Simulation summary

Sc3CoAu2 [P4/mmm] / MACE-MPA-0 (machine-learned potential) / unit cell volume (Z = 1) 109.0 Å³ / volume per atom 18.16 Å³
K2NiF4-type Ba<sub>2</sub>O<sub>4</sub>Sn / PBEsol / unit cell volume 230.1 Å³ / number of formula units Z 2